DFT results

Ba6Hf5TiO18 (space group P4/mmm) was studied in a learned potential, harmonic, on a structure that the potential relaxed and DFT didn't, where its frequency of the softest zone-centre optic mode with a machine-learning interatomic potential (negative when imaginary) equals 19 cm⁻¹, its maximum phonon frequency at Γ from a machine-learned interatomic potential (no NAC) equals 845 cm⁻¹, its MLIP-predicted frequency of the softest cell-doubling mode (negative for an unstable mode) equals 22 cm⁻¹, its most negative phonon frequency (MLIP, 0 if no imaginary modes) equals 0 cm⁻¹, its phonon ω_max (MLIP) equals 847 cm⁻¹ and its ⟨ω_ph⟩ (ML potential) equals 290 cm⁻¹.
Ti2VCoZnSi (space group Cmcm) was studied in PET-OMat, harmonic, on a structure that the potential relaxed and DFT didn't, where its frequency of the softest zone-centre optic mode with a machine-learning interatomic potential (negative when imaginary) equals 11 cm⁻¹, its maximum phonon frequency at Γ from a machine-learned interatomic potential (no NAC) equals 389 cm⁻¹, its MLIP-predicted frequency of the softest cell-doubling mode (negative for an unstable mode) equals -60 cm⁻¹, its most negative phonon frequency (MLIP, 0 if no imaginary modes) equals -60 cm⁻¹ and its phonon ω_max (MLIP) equals 398 cm⁻¹.